DFT results

Within r²SCAN, MnP2Ti6 (P-62m) is found to have a d ln M/d ln V of 2.71 and a B of 139 GPa.
ordered Hf0.5Ti0.5Nb3 (Cmmm) was studied in r²SCAN, where its d ln M/d ln V equals 16.2 and its B equals 153 GPa.
Within r²SCAN, MgSc4Y (P4/mmm) is found to have a d ln M/d ln V of 0.31.
Within r²SCAN, C14 TiZn2 (P63/mmc) is found to have a d ln M/d ln V of 0.68 and a B of 118 GPa.
Within r²SCAN, Sr8Rh3RuO16 (I-4) is found to have a d ln M/d ln V of 0.04 and a B of 137 GPa.
Within r²SCAN, Al2Ni9Ti (P4/mmm) is found to have a d ln M/d ln V of 1.30 and a B of 206 GPa.
Tb2Co3Ge5 (Ibam) was studied in r²SCAN (remark: 4f moments left out), where its d ln M/d ln V equals 2.23 and its B equals 125 GPa.
N3V4 (I4/mmm) was studied in r²SCAN, where its d ln M/d ln V equals 4.94 and its B equals 265 GPa.
Within r2SCAN+rVV10, IrTe4V (Cm) is found to have a d ln M/d ln V of 0.76 and a B of 37.2 GPa.
Ba5O15ScTi4 (Cm) was studied in r²SCAN, where its d ln M/d ln V equals 0.20 and its B equals 114 GPa.